Simulation summary

Suzuki-type CdCl$_{8}$Na$_{6}$, Na vacancy defect | r²SCAN with HSE06 band edges (remark: further charges may be stable) | free-to-bound emission linewidth at 300 K (electron capture in charge state 0): 0.79 eV
SnGe3O8 (Immm), N on O's site, site 4j at 0.5 0 0.31 | r²SCAN with HSE06 band edges | PL band width W(300 K) for hole capture by the -1 state: 0.67 eV
Bi6MgO8(SO4)2 (C2), Fe on Mg's site | r²SCAN with HSE06 band edges | PL band width W(300 K) for hole capture by the 0 state: 0.65 eV
lithium niobate-type MgO$_{3}$Ti, Al incorporated on the Mg sublattice | r²SCAN with HSE06 band edges (remark: further charges may be stable) | PL band width W(300 K) for hole capture by the 0 state: 0.65 eV
Ba$_{2}$Sb$_{2}$Zn (Ibam), vanadium incorporated on the Zn sublattice | r²SCAN+rVV10 with HSE06 band edges | PL band width W(300 K) for hole capture by the 0 state: 0.24 eV
NaPrTe$_{2}$ (Fd-3m), Pr vacancy defect | r²SCAN+rVV10 with HSE06 band edges (remark: further charges may be stable) | free-to-bound emission linewidth at 300 K (electron capture in charge state -2): 0.32 eV
Lu$_{2}$O$_{5}$Si (P2$_{1}$/c), O vacancy defect, reduced coordinates (0.4, 0.7, 0.5), position 4e | r²SCAN with HSE06 band edges (remark: further charges may be stable) | free-to-bound emission linewidth at 300 K (electron capture in charge state +1): 0.76 eV
Li$_{3}$P$_{7}$ (P2$_{1}$2$_{1}$2$_{1}$), P vacancy defect, 4a (0.03, 0.94, 0.57) | r²SCAN with HSE06 band edges (remark: further charges may be stable) | PL band width W(300 K) for hole capture by the 0 state: 0.34 eV
ferroelectric orthorhombic HfO$_{2}$, Cr incorporated on the Hf sublattice | r²SCAN with HSE06 band edges | free-to-bound emission linewidth at 300 K (electron capture in charge state 0): 0.73 eV
post-perovskite GeMgO$_{3}$ (Cmcm), Cr incorporated on the Mg sublattice | r²SCAN with HSE06 band edges (remark: further charges may be stable) | free-to-bound emission linewidth at 300 K (electron capture in charge state +2): 0.81 eV
cotunnite-type CaH$_{2}$, H vacancy defect, 4c site (0.36, 0.25, 0.43) | r²SCAN with HSE06 band edges (remark: further charges may be stable) | PL band width W(300 K) for hole capture by the 0 state: 0.69 eV
SrSi7N10 (Pc), C on N's site, site 2a at 0.63 0.13 0.3 | r²SCAN with HSE06 band edges | free-to-bound emission linewidth at 300 K (electron capture in charge state 0): 0.75 eV
C$_{2}$N$_{2}$O$_{2}$Sr (R3c), O-on-N antisite defect, Wyckoff 18b, (x, y, z) = (0.04, 0.13, 0.38) | r²SCAN with HSE06 band edges | PL band width W(300 K) for hole capture by the -1 state: 1.00 eV
I$_{4}$Re$_{6}$Se$_{7}$ (R3c), F incorporated on the I sublattice, Wyckoff 18b, (x, y, z) = (0.07, 0.4, 0.95) | r²SCAN+rVV10 with HSE06 band edges | PL band width W(300 K) for hole capture by the -1 state: 0.35 eV
BiPS$_{4}$ (Ibca), native S interstitial | r²SCAN+rVV10 with HSE06 band edges | free-to-bound emission linewidth at 300 K (electron capture in charge state +1): 0.37 eV
rhombohedral BaO$_{3}$Ti, Ni interstitial | DD-RSH-CAM (remark: further charges may be stable) | PL band width W(300 K) for hole capture by the +1 state: 0.83 eV
Al$_{2}$Ca$_{2}$O$_{9}$Sn$_{2}$ (Pbcn), Ca vacancy defect | r²SCAN with HSE06 band edges | free-to-bound emission linewidth at 300 K (electron capture in charge state -1): 0.71 eV
MgZn2S3 (Imm2), Eu on Zn's site | r²SCAN with HSE06 band edges | free-to-bound emission linewidth at 300 K (electron capture in charge state +1): 0.28 eV
ZnTi(BO3)2 (P21/c), Zn on Ti's site | r²SCAN with HSE06 band edges (remark: further charges may be stable) | free-to-bound emission linewidth at 300 K (electron capture in charge state -1): 0.75 eV
AlBBaF$_{2}$O$_{3}$ (P-62c), K incorporated on the Ba sublattice | r²SCAN with HSE06 band edges (remark: further charges may be stable) | free-to-bound emission linewidth at 300 K (electron capture in charge state 0): 0.93 eV
MoO$_{4}$Sr (P2$_{1}$/c), Cl incorporated on the O sublattice, reduced coordinates (0.34, 0.6, 0.01), position 4e | r²SCAN with HSE06 band edges (remark: further charges may be stable) | PL band width W(300 K) for hole capture by the 0 state: 0.68 eV
Sr2YTaO6 (P21/c), Sr on Y's site | r²SCAN with HSE06 band edges | free-to-bound emission linewidth at 300 K (electron capture in charge state 0): 0.76 eV
spinel MgSc2Se4 (Fd-3m), interstitial Se | r²SCAN with HSE06 band edges | free-to-bound emission linewidth at 300 K (electron capture in charge state +1): 0.33 eV
Li$_{4}$Nb$_{3}$O$_{12}$Ta (R3), O vacancy defect, Wyckoff 9b, (x, y, z) = (0.01, 0.38, 0.47) | DD-RSH-CAM (remark: further charges may be stable) | PL band width W(300 K) for hole capture by the +1 state: 0.76 eV
F$_{2}$La$_{2}$OSe (R-3m), O vacancy defect | r²SCAN with HSE06 band edges (remark: further charges may be stable) | PL band width W(300 K) for hole capture by the +1 state: 0.48 eV
Rb2TbYO4 (P-3m1), Rb on Tb's site | r²SCAN with HSE06 band edges (remark: further charges may be stable) | free-to-bound emission linewidth at 300 K (electron capture in charge state -1): 0.55 eV
Bi$_{2}$O$_{9}$Si$_{3}$ (P6$_{3}$/m), Sn incorporated on the Bi sublattice | r²SCAN with HSE06 band edges | free-to-bound emission linewidth at 300 K (electron capture in charge state 0): 0.70 eV
orthorhombic RuTe$_{2}$, Br incorporated on the Te sublattice | r²SCAN with HSE06 band edges | free-to-bound emission linewidth at 300 K (electron capture in charge state +1): 0.21 eV
spinel N$_{4}$Sn$_{3}$, Sn vacancy defect, 16d site (0.5, 0.5, 0.5) | r²SCAN with HSE06 band edges (remark: further charges may be stable) | free-to-bound emission linewidth at 300 K (electron capture in charge state +3): 0.43 eV
Ba$_{2}$LaO$_{6}$Ta (P2$_{1}$/c), La-on-Ta antisite defect | r²SCAN with HSE06 band edges (remark: further charges may be stable) | free-to-bound emission linewidth at 300 K (electron capture in charge state -1): 0.47 eV
Br$_{3}$In (R-3), Sn incorporated on the In sublattice | r²SCAN+rVV10 with HSE06 band edges | PL band width W(300 K) for hole capture by the 0 state: 0.46 eV
Al$_{11}$NO$_{15}$ (P1), Mg incorporated on the Al sublattice, 1a (0.53, 0.0, 0.48) | r²SCAN with HSE06 band edges | free-to-bound emission linewidth at 300 K (electron capture in charge state 0): 0.83 eV